Computed values

Zn3V4Ta2N3 [C2/c] | r2SCAN meta-GGA | Ta 5d PDOS at EF (states/eV/Ta atom): 0.52 | V 3d PDOS at EF (states/eV/V atom): 0.94 | Zn 3d PDOS at EF (states/eV/Zn atom): 0.022 | N 2p PDOS at EF (states/eV/N atom): 0.091
AuAg2Pd3 [P2_1/m] | r2SCAN meta-GGA | average interband ε₂ between 800 and 2500 nm: 28
GaAgSe2 [P-4m2], temperature: 300 K | r²SCAN+rVV10 | cubic anharmonicity of the forces at classical thermal amplitudes as a percentage of the harmonic term: 22 | percentage contribution of four-phonon processes to the scattering of heat-carrying phonons: 31 | percentage of lattice thermal conductivity from wave-like tunnelling: 9
PbSrH2O2ClBr [P3m1], [11-20] axis strained uniaxially by +0.8% | MS1 | mean atomic volume: 19.9 Å³ per atom
Cu2AgTl2F7 [I4/mmm] | r²SCAN+U | Cu NQCC (absolute value): 151 MHz | position of the highest-frequency peak in the copper NQR spectrum: 75.3 MHz
InNi2Pr2 [P4/mbm] | r2SCAN meta-GGA | phonon energy at 50% accumulation of the 77 K electrical resistivity: 9.9 meV
Mg2SeS [P-4m2], (113) surface | r2SCAN meta-GGA | surface formation energy: 0.77 J m⁻²
Cs2GeO3 [Cmcm], ion: Cu, by: interstitial, directions: 1 | HSE06 (on a learned potential's structures, which DFT didn't relax again where its forces were small, with any size correction from that potential's own relaxations, and in HSE06's lattice) (remark: here with no correction for the supercell's size) | HSE06-calculated migration energy Em of Cu_i along the easiest route: 0.76 eV
cubic NaCl(110) on top of tetragonal Ga2AsP(112) [zincblende (110)], lattice match 3 | r²SCAN+rVV10 with HSE06 band edges | VBM of NaCl relative to Ga2AsP: -3.88 eV | CBM of NaCl relative to Ga2AsP: 1.05 eV
TcKF6 [Fm-3m] | r2SCAN meta-GGA | distance to the convex hull: 25 meV atom⁻¹ | energy of cohesion: 4.12 eV/atom | density ρ: 2.27 g/cm³
half-Heusler HfCoSb [F-43m], N on Sb's site | r²SCAN with HSE06 band edges (remark: further charges may be stable) | FWHM at room temperature of the luminescence from hole capture by a centre of charge -2: 0.24 eV
UYK2S4 [P2/m] | r²SCAN+rVV10 | Bader partial charge averaged over K sites: 0.80 e | Bader partial charge averaged over Y sites: 2.01 e | Bader partial charge averaged over U sites: 1.93 e | Bader partial charge averaged over S sites: -1.39 e
AuScMg2 [F-43m] | vdW-DF3-opt1 | mean atomic volume: 18.8 Å³ per atom
Ti4AlSe4S4 [F-43m] | r²SCAN shifted to the HSE06 gap | 589 nm absorption coefficient due to k-conserving transitions: 0.24 per μm | ideal PCE at 0.5 μm absorber thickness (direct transitions only): 24.2 %
Mo2Ag2O7 [P-1], valence-band holes | r²SCAN with spin–orbit coupling | thermopower S with 1e+18 carriers/cm³ at room temperature: 662 μV K⁻¹ | thermopower S with 1e+19 carriers/cm³ at room temperature: 464 μV K⁻¹ | thermopower S with 1e+20 carriers/cm³ at room temperature: 270 μV K⁻¹ | thermopower S with 1e+21 carriers/cm³ at room temperature: 104 μV K⁻¹
CdLaCsS3 [Cmcm] | r²SCAN+rVV10 | barycentre of the filled part of the Cd 4d band referenced to the valence band edge Ev: -7.54 eV | S 3p orbital occupancy per atom: 5.0 | barycentre of the filled part of the S 3p band referenced to the valence band edge Ev: -1.19 eV
Rb2HgGeSe4 [I-42m] | HSE06 hybrid DFT | ΔHf: -0.79 eV/atom
ordered Hf0.5Zr1.5SnAs [P3m1] | SevenNet-0 (machine-learned potential) | ΔHf: -0.81 eV/atom
Hf2Si2CGe3 [Cmm2] | PET-OMAD-S (machine-learned potential) | ΔHf: 0.14 eV/atom
Bi2ZnVO6 [Cm] | r²SCAN+U | distance to the convex hull: 28 meV atom⁻¹ | density ρ: 7.74 g/cm³ | ΔEf with SOC: -1.697 eV/atom
BiAl2La5 [I4/mcm] | r2SCAN meta-GGA | ρλ along the worst axis: 48.3 ×10⁻¹⁶ Ω m² | current spin polarisation P: -3 %
ordered Sc0.75Al0.25N [P2/m] | DFT-LDA (remark: doubtful: it includes the strain energy of another functional's geometry) | E − E(P21/m ordering): 22.19 meV atom⁻¹
Y4GeTe2Se [P2/m] | r²SCAN+rVV10 | C46: 22.0 GPa
Ni2V3WP6O24 [P1] | r²SCAN+U | hole effective mass at 4 degrees from the crystallographic c direction: 9.7 m0 | hole mass along an axis tilted 25° from [11−1]: 27 m0